Calculated properties

MgPb3S3Se in Cm, (010) facet, 6.1 Å thick layer by DFT (PBEsol) -> surface energy 0.60 J/m²
Cu(CO)(BF4) in R3m, (01-18) facet by r2SCAN+U+rVV10 -> surface energy 0.14 J/m²
SrP2 in P2_1/c, (010) facet, top layer half a layer of Sr, then P by DFT (r2SCAN) -> surface energy 0.59 J/m²
BeZnSi2P4 in I-4, (100) surface by DFT (r2SCAN) -> surface energy 1.12 J/m²